DFT (PBE) gives KInS2 (potassium indium sulfide) (space group I-42d) a cell volume of 484.6 Å³ and a number of atoms in the cell of 16.